Simulation summary

ordered Sc0.625Ga0.375N [R-3m, no. 166]; hybrid DFT (HSE06); electron effective mass m*: 0.45 m0
BaSrMgSb2 [Cmc21, no. 36]; r²SCAN+rVV10 and r²SCAN; elastic constant C11: 78.5 GPa; elastic constant C12: 28.4 GPa; elastic constant C13: 23.1 GPa; elastic constant C22: 61.9 GPa; elastic constant C23: 22.0 GPa; elastic constant C33: 35.7 GPa
Ba3Al11 [Immm]; DFT (r2SCAN); first-neighbor distance r(Al–Al): 2.71 Å; dNN(Ba–Al): 3.37 Å
Zr3NiRu2 [P4/mmm, no. 123]; DFT (r2SCAN); Zr 4d partial density of states at the Fermi level per eV per Zr atom: 0.38; Ni 3d partial density of states at the Fermi level per eV per Ni atom: 0.37; Ru 4d partial density of states at the Fermi level per eV per Ru atom: 0.20